Simulation summary

Calculations on the MgBr2(0001) [P-3m1]/Tl2O(0001) [R-3m] heterointerface with r2SCAN+rVV10 with HSE06 band edges yield a hole barrier from MgBr2 into Tl2O of -2.95 eV and an electron barrier from Tl2O into MgBr2 of 1.54 eV. With r2SCAN+rVV10 with HSE06 band edges, we obtain for P4/nmm BiOF(001) on P42/mnm MgF2(100) a hole barrier from BiOF into MgF2 of 2.53 eV.